First-principles data

At the r2SCAN+D3(BJ) level, tantalum(IV) sulfide (R-3m) (-3% [11-20] uniaxial strain, lateral dimensions fixed) shows a density of electronic states g(E) within roughly 0.2 eV on either side of the Fermi level of 0.462 states/eV per atom, an average Fermi velocity of 5.669 10⁵ m/s, a ΔE vs. the undeformed cell of 10.42 meV per atom and a σ_uniaxial (tensile > 0) of -5.747 GPa.
At the DFT (PBEsol) level, CuInAsO4 (I-4) shows a density of electronic states g(E) within roughly 0.2 eV on either side of the Fermi level of 0.237 states/eV per atom.
At the WC level, GaIr2Sc (Fm-3m) shows a density of electronic states g(E) within roughly 0.2 eV on either side of the Fermi level of 0.108 states/eV per atom.
According to r2SCAN-L, Ru5InAl4 (P4/mmm) has a density of electronic states g(E) within roughly 0.2 eV on either side of the Fermi level of 0.884 states/eV per atom.